formula & symmetry & method & result \\
\hline
Nb3Ge5As & C2 & hybrid DFT (HSE06) & cell volume V (18 atoms) 288.1 Å³ \\
CuHgInTe3 & P1 & DFT (PBEsol) & cell volume 186.8 Å³; number of formula units Z 1 \\
TiBiTe2 & P-6m2 & PET-OMat-S (machine-learned potential) & unit cell volume (Z = 1) 117.7 Å³ \\
Si5Ge3Sn2 & R3m & SCAN+rVV10 & volume of the unit cell (hexagonal axes) 698.1 Å³; number of formula units Z 3 \\
NbSnPt2S8 & P2/m & rVV10 & conventional cell volume 249.6 Å³; number of atoms in the cell 12; volume per atom 20.80 Å³ \\
Ta5Fe4Co & P4/mmm & DFT (PBEsol) & unit cell volume (Z = 1) 139.0 Å³; volume per atom 13.90 Å³ \\
In2SeS & P3m1 & optB86b-vdW & volume of the conventional unit cell 129.7 Å³; number of formula units Z 1 \\
K2ZnH4 & Pnma & DFT (r2SCAN) & volume of the unit cell (28 atoms) 453.6 Å³; volume per atom 16.20 Å³ \\
AuTeI & P21/c & vdW-DF3-opt2 & unit-cell volume (12 atoms) 387.7 Å³ \\
ZnSiPBi & R3m & PET-MAD-S 1.6 (machine-learned potential) & unit cell volume (hexagonal axes) 293.5 Å³; number of formula units Z 3 \\
dolomite-type BaTi(BO3)2 & - & DFT (r2SCAN) & unit cell volume (hexagonal axes) 360.9 Å³; number of atoms in the cell 30 \\
wurtzite CdSe & - & PET-OMat-S (machine-learned potential) & unit cell volume 119.6 Å³; number of formula units Z 2; volume per atom 29.89 Å³ \\
In4Bi2SeS & I-4m2 & SevenNet-0 (machine-learned potential) & unit-cell volume 447.9 Å³; number of formula units Z 2; volume per atom 27.99 Å³ \\
Ga3BP3Bi & Amm2 & DFT (r2SCAN) & volume of the conventional unit cell (Z = 2) 325.2 Å³ \\
K2NaMnP2 & Ibam & DFT (PBE) & unit cell volume (24 atoms) 603.4 Å³; volume per atom 25.14 Å³ \\
B3N2As & Imm2 & GFN1-xTB (tight binding) & conventional cell volume (12 atoms) 98.51 Å³ \\
C12O12Ru4S4 & I-43m & r²SCAN+rVV10 & unit cell volume (64 atoms) 993.7 Å³ \\
Ti8TaNb6 & R-3 & DFT (r2SCAN) & unit cell volume (hexagonal axes, Z = 3) 802.3 Å³; volume per atom 17.83 Å³ \\
GaSb3N3As & P3m1 & BEEF-vdW & volume of the conventional unit cell (8 atoms) 164.7 Å³ \\
MgHgZn2Te4 & P3m1 & hybrid DFT (HSE06) & volume of the conventional unit cell 254.1 Å³; number of formula units Z 1; volume per atom 31.76 Å³ \\
BiSbTeS2 & R-3m & r²SCAN+rVV10 & cell volume (hexagonal axes, Z = 6) 841.2 Å³ \\
CdZn3S3Te & P3m1 & DFT (PBEsol) & cell volume V 181.3 Å³; number of atoms in the cell 8 \\
Ca4SbPO & I4mm & DFT (r2SCAN) & volume of the conventional unit cell (Z = 2) 334.0 Å³; volume per atom 23.86 Å³ \\
LaBi3 & I4/mmm & r²SCAN+rVV10 & conventional cell volume (Z = 2) 248.9 Å³; volume per atom 31.11 Å³ \\